First-principles data

r²SCAN run on tetragonal Ni2Cu8Al [I4/mmm], spin-orbit: if heavy finished: r2SCAN resistivity of a square wire of width 8 nm at 300 K, including any spin-orbit correction = 12.0 micro-ohm cm
r²SCAN run on CrB-type ScSi [Cmcm] finished: r2SCAN resistivity of a square wire of width 8 nm at 300 K, including any spin-orbit correction = 13.5 micro-ohm cm, τ_Drude (300 K, r2SCAN, SOC-corrected where applicable) = 17.2 fs, electrical resistivity due to phonon scattering at 77 K in the Ziman approximation, using r2SCAN with any correction for spin-orbit interaction = 1.43 micro-ohm cm, r2SCAN plasma energy including any spin-orbit correction = 4.01 eV, d ln ρe-ph/dT at T = 300 K (r2SCAN, SOC-corrected where applicable) = 0.411 % per K, ratio of worst-direction to best-direction resistivity in r2SCAN, after any SOC correction = 5.42